## BaAl(BO3)F2 (P-62c)
r2SCAN meta-GGA results
unit-cell volume: 193.8 Å³
number of atoms in the cell: 16
volume per atom: 12.11 Å³